DFT results

DFT (r2SCAN) run on MgHfCo2 (#225) finished: unit cell volume = 223.8 Å³, number of atoms in the cell = 16
rVV10 run on NbMn2Fe (#123) finished: unit cell volume = 52.42 Å³, number of formula units Z = 1
DFT (r2SCAN) run on trizinc diantimonide (#224) finished: unit cell volume (10 atoms) = 247.7 Å³
PET-MAD-S 1.6 (machine-learned potential) run on L12 TiPt3 finished: unit cell volume (4 atoms) = 60.15 Å³
SCAN run on 2H-silicon carbide (#186) finished: unit cell volume (Z = 2) = 41.43 Å³, volume per atom = 10.36 Å³
MACE-MPA-0 (machine-learned potential) run on La4AlSbS2 (#10) finished: unit cell volume = 236.6 Å³, number of atoms in the cell = 8
SevenNet-l3i5 (machine-learned potential) run on K4TaBiSb2O12 (I4/mmm) finished: unit cell volume (Z = 2) = 544.9 Å³
DFT (r2SCAN) run on SrPdO3 (Pnma) finished: unit cell volume (Z = 4) = 247.2 Å³
PET-OMat-S (machine-learned potential) run on MgCo3O4 (#12) (remark: not the ground state) finished: unit cell volume = 157.0 Å³, number of formula units Z = 2
DFT (r2SCAN) run on YIrSi3 (#107) finished: unit cell volume = 170.4 Å³, number of formula units Z = 2, volume per atom = 17.04 Å³
DFT (PBEsol) run on Pb4Mg2Ge2SeS7 (#42) finished: unit cell volume (64 atoms) = 1429 Å³, volume per atom = 22.34 Å³
rMS-RPBEl run on Rb2AgIrCl6 (I4/m) finished: unit cell volume (20 atoms) = 569.3 Å³
PET-OMat-S (machine-learned potential) run on TaVMoC2 (#160) finished: unit cell volume (hexagonal axes) = 173.3 Å³, number of formula units Z = 3
DFT (PBEsol) run on Ti4In2CN (#164) finished: unit cell volume = 115.0 Å³, number of atoms in the cell = 8
rev-vdW-DF2 run on PbO2 (Fm-3m) finished: unit cell volume = 155.3 Å³, number of atoms in the cell = 12
DFT (PBEsol) run on ZrV2Mo3 (#10) finished: unit cell volume = 91.78 Å³, number of formula units Z = 1
DFT (r2SCAN) run on Zn3Ga5 (#166) finished: unit cell volume (hexagonal axes) = 401.3 Å³, number of atoms in the cell = 24
DFT (PBE) run on cadmium telluride finished: unit cell volume (Z = 4) = 289.9 Å³
PET-OMat-S (machine-learned potential) run on Pt2Ag2AlAs (#99) finished: unit cell volume (6 atoms) = 106.5 Å³, volume per atom = 17.74 Å³
rev-vdW-DF2 run on Mo4SSeTe6 (Pm) finished: unit cell volume = 286.5 Å³, number of formula units Z = 1
GFN1-xTB (tight binding) run on ZrPd8 (#139) finished: unit cell volume = 298.5 Å³, number of formula units Z = 2, volume per atom = 16.58 Å³
DFT (PBEsol) run on ScZr4TiGe4 (#83) finished: unit cell volume = 184.8 Å³, number of formula units Z = 1
DFT (PBEsol) run on SrPdNiGa5 (#44) finished: unit cell volume (Z = 2) = 282.5 Å³
MACE-MPA-0 (machine-learned potential) run on Ni3In (#221) finished: unit cell volume (4 atoms) = 52.32 Å³